Calculated properties

Crystal	Symmetry	Case	Theory	Result
monoclinic Al2NiTeO6	C2/c	-	r2SCAN+U	average electron effective mass 1.80 m_0
rhombohedral BiTlTe2	R-3m	-	r²SCAN	G 19 GPa; elastic modulus (E) 47 GPa
Pmc21 AlGaN2(010) [wurtzite (10-10)] on R-3c GaF3(01-12)	-	-	r2SCAN+rVV10 with HSE06 band edges	valence band offset of AlGaN2 with respect to GaF3 3.73 eV; conduction band offset of AlGaN2 with respect to GaF3 0.36 eV
orthorhombic ordered Sc0.5Al0.5N	Pmc21	holes in the valence band	HSE06 + SOC	highest power factor normalised by the relaxation time at 300 K 17 ×10¹⁰ W/(m K² s); highest power factor normalised by the relaxation time at 600 K 36 ×10¹⁰ W/(m K² s); highest power factor normalised by the relaxation time at 900 K 47 ×10¹⁰ W/(m K² s)
monoclinic AgPd2Ca2	C2/c	-	r²SCAN	Fermi-level DOS projected onto Ca 3d orbitals (per eV per Ca atom) 0.22; Fermi-level DOS projected onto Pd 4d orbitals (per eV per Pd atom) 0.095; Fermi-level DOS projected onto Ag 4d orbitals (per eV per Ag atom) 0.034
Zn0.5Cd0.5GeAs2	I-42d	randomly substituted solid solution	HSE	calculated band gap bowing parameter 0.19 eV
triclinic PuCuAg2Cl8	P-1	-	r2SCAN+rVV10	energy above hull (E_hull) 35 meV/atom; cohesion energy 3.34 eV per atom; calculated density 4.67 g/cc; SOC-corrected formation energy -1.295 eV per atom
rhombohedral TbCsS2(10-11) surface	R-3m	outermost layer half a plane of Cs, subsurface S	r2SCAN+rVV10	γ_surf 0.62 J/m^2